First-principles data

* C (Fd-3m, cubic), B–B defect pair (B_C–B_C): r2SCAN meta-GGA lowest energy found relative to the nearest pair (charge -2, 2.52 Å apart) -1.33 eV, lowest energy found relative to the nearest pair (charge -2, 2.95 Å apart) -1.51 eV, lowest energy found relative to the nearest pair (charge -2, 3.56 Å apart) -1.62 eV